Compound & Space group & System & Method & Remark & Result \\
\hline
MgTiRhIn & P4mm & - & r2SCAN & - & average Bader charge of Mg 1.54 e; average Bader charge of Ti 1.28 e; average Bader charge of Rh -1.92 e; average Bader charge of In -0.90 e \\
RbMgCl3 & P63/mmc & neutral Mg vacancy, 40-atom cell, from the pure elements & r2SCAN+D3(BJ)-ATM & doubtful: it includes the strain energy of another functional's geometry & ΔE_f 8.37 eV \\
Mn2OSe & I-42d & lattice fixed to that of Zn2OSe & HSE06 & - & magnetic moment 2.50 μB/atom \\
Rb2NaAl6F21 & C2 & Si on Al's site, site 4c at 0.19 0.22 0.31 & HSE06 & By its imaginary polar vibration the perfect crystal would distort at 0 K, and these numbers are for the undistorted form & ε(-/+) − E_v 7.95 eV; E_c − ε(-/+) 1.62 eV \\
Li4YOsO6 & C2 & - & r2SCAN & - & separation of the two highest valence bands in the VBM spin channel 0.01 eV \\
Sc8MgIr2 & C2/m & - & r2SCAN & - & elastic constant C44 35.3 GPa; elastic constant C55 23.3 GPa; elastic constant C66 36.8 GPa; elastic constant C15 -1.6 GPa; elastic constant C25 -3.5 GPa; elastic constant C35 8.6 GPa \\
Ac2CuGaO6 & P4/mmm & - & r2SCAN & - & ab-plane hole mass 0.36 mₑ \\
C10H12Cl2CuN4O2 & P-1 & - & r2SCAN+rVV10 & - & elastic constant C24 0.5 GPa; elastic constant C25 0.4 GPa; elastic constant C26 1.7 GPa; elastic constant C34 -10.4 GPa; elastic constant C35 0.8 GPa; elastic constant C36 0.4 GPa \\
BaLaPt2As2 & P-3m1 & - & r2SCAN & - & real permittivity ε′ at 633 nm -0.14; Im(ε) at 633 nm 8.9 \\
Tl2RuCl2F4 & P-1 & - & r2SCAN & - & average Bader volume of Tl 30.5 Å3; average Bader volume of Ru 11.1 Å3; average Bader volume of Cl 30.4 Å3; average Bader volume of F 15.6 Å3 \\
WTiO4 & I41md & biaxial ε_∥ = +1.6%, (001) plane & r2SCAN & doubtful: the average over energy may be far from the value at the Fermi level itself, and can even change the other way & electronic DOS in a window of about ±0.4 eV centered on the Fermi energy 0.489 states/eV per atom \\
Nb6W2Mo & C2/m & - & r2SCAN & - & PDOS(E_F) of niobium 4d orbitals per eV per atom of Nb 0.92; PDOS(E_F) of tungsten 5d orbitals per eV per atom of W 0.59; PDOS(E_F) of molybdenum 4d orbitals per eV per atom of Mo 0.56 \\
LaYSc6 & P-6m2 & - & r2SCAN & - & PDOS(E_F) of lanthanum 5d orbitals per eV per atom of La 0.93; PDOS(E_F) of lanthanum 4f orbitals per eV per atom of La 0.14; PDOS(E_F) of yttrium 4d orbitals per eV per atom of Y 0.95; PDOS(E_F) of scandium 3d orbitals per eV per atom of Sc 0.99 \\
Ni3IrZn4 & P4/mmm & - & r2SCAN & - & average volume per atom 12.1 Å^3/atom \\
Ba2Cu2CrF12 & P-1 & - & HSE06 & - & calculated bandgap 0.51 eV \\
MgInAlO4 & P4122 & - & r2SCAN & - & shear modulus μ 75.5 GPa; Young's modulus E 199 GPa; Poisson ratio (ν) 0.32; calculated density 5.05 g/cm³; hydrostatic bulk modulus 182 GPa; universal anisotropy index (5G_V/G_R + K_V/K_R − 6) 1.7 \\